formula	symmetry	method	result
A15 GeMo3	#223	r²SCAN	SC gap 0.19 meV; relative spread of the superconducting gap 37 %; λL 41 nm; coherence length 480 nm; renormalized Sommerfeld coefficient γ0(1 + λep) 6.6 mJ/(K² mol of formula units); spin-summed Fermi-level DOS 0.48 per eV per atom
hexagonal O26Si4Sr3Ta6	#189	r²SCAN	Sr phonon band center 89 cm-1; Ta phonon band center 181 cm-1; Si phonon band center 607 cm-1; O phonon band center 464 cm-1